Simulation summary

With r2SCAN+D4, we obtain for GaSiTe (R-3m) a bulk elastic modulus of 33 GPa.

Calculations on Ge2WSe7 (P1) with r2SCAN+rVV10 yield a cell volume per atom of 26.0 Å^3/atom.

With DFT (r2SCAN), we obtain for Zr6Ni2N (C2/m) a G of 54.1 GPa, a modulus of elasticity in tension of 142 GPa, a Poisson's ratio of 0.31, a density of 6.96 g/cc, a bulk modulus under hydrostatic loading of 127 GPa and a universal anisotropy index A^U of 0.19.

With DFT (r2SCAN), we obtain for CuLa₃GeS₇ (P6₃) a germanium 4s band centre (filled states only, valence band top at zero) of -10.21 eV, a number of electrons in occupied 4p states per Ge atom of 2.2, a number of electrons in occupied 3p states per S atom of 4.7 and a sulfur 3p band centre (filled states only, valence band top at zero) of -2.41 eV.

Calculations on ordered CaAuAs₀.₅P₀.₅ (P3m1) (+5.4% shear strain between [0001] and [11-20]) with PET-MAD-S 1.6 (machine-learned potential) (remark: without LO-TO splitting) yield a highest optical phonon frequency at Γ of 221 1/cm.

With DFT (r2SCAN), we obtain for IrLi (P-6m2) a resistivity–mean free path product along the worst axis of 950 ×10⁻¹⁶ Ω m².

Calculations on GaMg₃As₃ (Pnma) with DFT (r2SCAN) yield a m*_DOS (electrons) of 0.61 m_0, a NC (300 K) of 1.2e+19 per cm³, a CB1–CB2 separation of 0.00 eV, a hole effective mass mh* of 0.45 m_0, a mh* (DOS) of 1.1 m_0 and a Nv at 300 K of 2.8e+19 per cm³.

With DFT (r2SCAN), we obtain for SrZnS₂O₈ (R-3) a wavenumber ν̃ of the most intense IR line of 1104 1/cm, an absolute infrared intensity of the most intense band of 3529 km/mol, an IR intensity summed over all modes of 6893 km/mol and a highest polar LO phonon frequency of 1207 1/cm.

Calculations on Sc6C2Sb3 (I4/mmm) with DFT (r2SCAN) yield a bulk elastic modulus of 83 GPa.

With r2SCAN with HSE06 band edges, we obtain for Al on Sn's site in Cu2ZnSnSeS3 (P1) (in the growth that favours it most) a defect formation enthalpy with the Fermi energy at midgap of 0.37 eV.

With r2SCAN+rVV10, we obtain for C₁₈H₁₆MnN₅O₄ (P-1) a magnetic ordering temperature in the mean-field approximation of 85 K, a ΘCW of -85 K, a bandwidth of the spin-wave dispersion of 11 meV and a max. magnon speed of 11 km/s.

With HSE06 + spin-orbit coupling, we obtain for InAs0.6875Sb0.3125/In0.8125Al0.1875As on GaSb(001) a calculated band gap of In₀.₈₁₂₅Al₀.₁₈₇₅As of 0.548 eV.

With hybrid DFT (HSE06), we obtain for ordered Zn₀.₅Cd₁.₅TaN₃ (C2/m) (remark: doubtful: it includes the strain energy of another functional's geometry) a ΔE_mix vs. C2/m Cd₂TaN₃ and C2/m Zn₂TaN₃ of 11.72 meV atom⁻¹.

Calculations on GaZn₂IrSc₄ (R-3m) with DFT (r2SCAN) yield a N(EF) with SOC of 0.49 per eV per atom.

Calculations on V₄KO₁₀ (Cmcm) with optB88-vdW yield a formation energy per atom of -2.58 eV atom⁻¹.

Calculations on CoAl3 (C2/m) with DFT (r2SCAN) yield a cell volume per atom of 14.2 Å^3/atom.

With DFT (r2SCAN), we obtain for ScMgRhAu (F-43m) a dNN(Mg–Rh) of 2.80 Å and a dNN(Sc–Au) of 2.80 Å.

Calculations on neutral N in an interstitial position (Nᵢ) in Zn₅Ag₂Ir (C2/m) (32-atom cell, from the pure elements) with DFT (r2SCAN) yield a ΔEf of 1.79 eV.

Calculations on ZrTe₅ (Cm) with r2SCAN+rVV10 (remark: has imaginary modes) yield a phonon ω_min (imaginary modes negative) of -18 1/cm, a max. phonon frequency of 227 1/cm and a zone-center wavenumber νLO of the highest longitudinal mode of 223 1/cm.

Calculations on holes in beta-HfB₂O₅ with r2SCAN + spin-orbit coupling yield a 600 K Seebeck coefficient when doped to 1e+18 carriers per cubic centimeter of 820 μV K⁻¹, a 600 K Seebeck coefficient when doped to 1e+19 carriers per cubic centimeter of 622 μV K⁻¹, a 600 K Seebeck coefficient when doped to 1e+20 carriers per cubic centimeter of 424 μV K⁻¹ and a 600 K Seebeck coefficient when doped to 1e+21 carriers per cubic centimeter of 230 μV K⁻¹.

With DFT (PBEsol), we obtain for CrCa₂O₄ (I4/mmm) a formation energy per atom of -2.65 eV atom⁻¹.

Calculations on PtNaCsCl₆ (P312) with r2SCAN+rVV10 yield an energy spacing of the two uppermost valence bands of 0.01 eV.

Calculations on the Mg–vacancy complex (MgB–VB) in cubic BN with hybrid DFT (HSE06) (remark: Mg_B–v_B(+1) can rearrange into a lower defect; the host may rearrange around Mg_B–v_B(+1); Mg_B–v_B can rearrange into a lower defect; another spin is within 0.1 eV) yield a magnetic moment (q = +1) of 1 μB.

Calculations on Zn₃CuPd₂ (P4/mmm) with DFT (r2SCAN) yield a real relative permittivity (n² − k²) at 633 nm of -13 and an imaginary part of the dielectric constant at a wavelength of 633 nm of 7.4.

With r2SCAN+rVV10 with HSE06 band edges, we obtain for InSe(0001) (P-6m2) grown on ZrS₂(0001) (P-3m1) a VBO (InSe − ZrS₂) of 1.03 eV and a CBO (InSe − ZrS₂) of 0.458 eV.

In the lab, unstrained TiN (Fm-3m) shows a plasma energy of 7 eV. With DFT (LDA), we obtain for rocksalt TiN (Fm-3m) (-1.2% biaxial strain in the (111) plane) a density of states within about 0.2 eV of the Fermi energy of 0.388 states/eV per atom, a mean carrier speed at the Fermi energy of 7.414 10⁵ m/s, a ħω_p (directional average) of 8.079 eV, an unscreened plasma energy in the basal plane of 8.132 eV, a c-axis Drude plasma frequency of 7.971 eV and a mean ρ0 × λ over crystal directions of 5.823 10⁻¹⁶ Ω m².

Calculations on Hf₂TaZr (Fm-3m) with SCAN yield a density of states within about 0.2 eV of the Fermi energy of 1.689 states/eV per atom and a mean carrier speed at the Fermi energy of 3.821 10⁵ m/s.

Calculations on TaAgSe₃ (Cmcm) with DFT (r2SCAN) yield a dNN(Ag–Se) of 2.54 Å and a dNN(Ta–Se) of 2.67 Å.

Calculations on Fe₃Na₂Cl₈ (R-3) with hybrid DFT (HSE06) yield a calculated minimum direct energy gap of 3.94 eV.

Calculations on WO₈P₂ (C2/m) with hybrid DFT (HSE06) yield a calculated band gap of 3.62 eV.

Calculations on Al₄Au₂Sr₃ (C2/m) with DFT (r2SCAN) yield a λ at the reflectance dip of 430 nm and a reflectance R(λ_dip) of 28 %.

With hybrid DFT (HSE06), we obtain for Cd5S3SeTe (Imm2) a calculated band gap of 1.37 eV.